{"formula": "Lu3TaO7", "sg": "C2221", "xc": "DFT (r2SCAN)", "linear strain along a (%) per 1% increase in volume": 0.53, "axial strain εb (%) at a volume strain of 1%": 0.28, "axial strain εc (%) at a volume strain of 1%": 0.19}
{"formula": "rutile VO2", "sg": "P42/mnm", "xc": "r²SCAN+U", "linear strain along a (%) per 1% increase in volume": 0.36, "axial strain εc (%) at a volume strain of 1%": 0.28}